DFT (r2SCAN) predicts that the (112) facet of tetragonal LiLaMg₂ (P4/nmm, #129) has a surface energy per unit area of 0.9 J m-2.

DFT (r2SCAN) predicts that the (0001) facet of rhombohedral MgRh₂SnO₆ (R3, #146) (terminated by Sn over 3 O, from the bulk band edges) has a surface EA of 3.5 eV.

DFT (r2SCAN) predicts that tetragonal Sc₅PtCu₂ (I4/mcm, #140) has a perceptual lightness L* of 77, a CIELAB a* of 0.00, a colour coordinate b* of 11 and a CIELAB chroma C* of 11.

hybrid DFT (HSE06) predicts that tetragonal PdCuAu (I4mm, #107) has a calculated VBM–CBM gap of 0.0 eV.

hybrid DFT (HSE06) gives a C–Zr defect pair (C_O–Zr_Al) in α-alumina (R-3c, #167) (remark: C_O–Zr_Al(-2) is lower with its parts further apart; C_O–Zr_Al(-2) has rearranged away from the named sites; the host may rearrange around C_O–Zr_Al(-2)) a total magnetic moment in charge state -2 of 1 μ_B.

r2SCAN+rVV10 gives tetragonal In₂AlAs₃ (I-4m2, #119) an averaged In self-IFC of 139 N/m, an averaged Al self-IFC of 143 N/m and an averaged As self-IFC of 160 N/m.

HSEsol gives hexagonal YIrAl (P-62m, #189) a mean density of states in a window of roughly ±0.2 eV centred on EF of 0.514 states/eV per atom.

DFT (r2SCAN) gives a dilute Cu solute in monoclinic Co₂Al₉ (P2₁/c, #14) (remark: it replaces Co) a dissolution enthalpy under solute-saturated conditions of 0.28 eV and a volume change of 3.2 Å³ per solute atom.

HSE06+SOC gives orthorhombic Ba₂TiSe₃S (Immm, #71) an intrinsic σ/τ along the a axis at room temperature of 0.0036 ×10¹⁸ per Ω m s, an intrinsic σ/τ along the a axis at 600 K of 0.37 ×10¹⁸ per Ω m s, an intrinsic σ/τ along the a axis at 900 K of 2.1 ×10¹⁸ per Ω m s, an undoped conductivity σ along lattice vector b divided by scattering time τ at room temperature of 0.0032 ×10¹⁸ per Ω m s, an undoped conductivity σ along lattice vector b divided by scattering time τ at 600 K of 0.33 ×10¹⁸ per Ω m s and an undoped conductivity σ along lattice vector b divided by scattering time τ at 900 K of 1.9 ×10¹⁸ per Ω m s.

DFT (r2SCAN) predicts that Hg at the Au position (site 2 of 2) in orthorhombic Au₃Cu (Pmmn, #59) (1 in every 24 substituted) has a mean density of states in a window of roughly ±0.4 eV centred on EF of 0.285 states/eV per atom.

DFT (r2SCAN) gives KTlGeF6 (P312) a calculated smallest direct gap including spin–orbit coupling (SOC) of 5.38 eV.

hybrid DFT (HSE06) predicts that monoclinic Sr₆Ca₂Mn₃Fe₅O₂₄ (P2, #3) has a calculated energy gap for one spin direction of 1.85 eV.

r2SCAN with HSE06 band edges gives an O self-interstitial in monoclinic Y₂ZnO₄ (C2/m, #12) an ε(2+/0) − Ev of 0.48 eV, an Ec − ε(2+/0) of 4.15 eV, an ε(-/2-) − Ev of 1.51 eV and an Ec − ε(-/2-) of 3.12 eV.

DFT (r2SCAN) gives KY3F10-type KYb₃F₁₀ a mean net atomic charge of K from Bader analysis of 0.92 e, a mean net atomic charge of Yb from Bader analysis of 2.36 e and a mean net atomic charge of F from Bader analysis of -0.80 e.

r2SCAN+SOC gives holes in monoclinic Y₄Te₃Se₄ (C2/m, #12) a S (600 K, doping 1e+18 cm⁻³) of 696 uV/K, a S (600 K, doping 1e+19 cm⁻³) of 498 uV/K, a S (600 K, doping 1e+20 cm⁻³) of 303 uV/K and a S (600 K, doping 1e+21 cm⁻³) of 119 uV/K.

r2SCAN and PBEsol+U gives cubic CoGaCr₄S₈ (F-43m, #216) an ωLO,max of 386 1/cm.

DFT (r2SCAN) predicts that orthorhombic La₂CoRhSi₄ (Amm2, #38) has a mean net atomic charge of La from Bader analysis of 1.48 e, a mean net atomic charge of Co from Bader analysis of -0.29 e, a mean net atomic charge of Rh from Bader analysis of -1.21 e and a mean net atomic charge of Si from Bader analysis of -0.36 e.

r2SCAN+rVV10 gives monoclinic TlMgSbTe₃ (P2₁/m, #11) a volume per atom of 34 Å³ per atom.

DFT (r2SCAN) predicts that Co–Mo–B–P metallic glass (69 at.% Co, 6 at.% Mo, 5 at.% B and 20 at.% P) (remark: a learned potential made the glass) has a phonon heat capacity Cv(100 K) in the harmonic approximation of 0.222 kJ/(kg K), a phonon heat capacity Cv(150 K) in the harmonic approximation of 0.312 kJ/(kg K), a phonon heat capacity Cv(200 K) in the harmonic approximation of 0.364 kJ/(kg K), a phonon heat capacity Cv(250 K) in the harmonic approximation of 0.395 kJ/(kg K), a phonon heat capacity Cv(300 K) in the harmonic approximation of 0.415 kJ/(kg K) and a phonon heat capacity Cv(400 K) in the harmonic approximation of 0.437 kJ/(kg K).

hybrid DFT (HSE06) predicts that rhombohedral aluminum carbide (R-3m, #166) has a calculated VBM–CBM gap of 2.2 eV. As measured, it has a band gap of 3.0 eV (approximate value).

DFT (PBEsol) predicts that monoclinic InAl₂P₂Sb (Cm, #8) (remark: doubtful) has a hole effective mass mh* harmonically averaged over directions of 0.214 m_e.

hybrid DFT (HSE06) gives PtMn (P4/mmm) (+0.75% uniaxial strain along [100]) a magnetization M of 0.0 Bohr magnetons per atom.

r2SCAN+DMFT at 600 K with a fixed double counting gives orthorhombic FePd₂Ge₃ (Pnma, #62) (double counting: fixed, bands: r2scan, kelvin: 600) a DMFT magnetic-ion character of the band-edge states (lesser of the two edge values, 0 if there is no gap or a broad band defines it) of 0.00 %.

DFT (r2SCAN) predicts that monoclinic Ca₄HoO(BO₃)₃ (Cm, #8) has a B–O nearest-neighbor distance of 1.37 Å, a Ho–O nearest-neighbor distance of 2.21 Å and a Ca–O nearest-neighbor distance of 2.30 Å.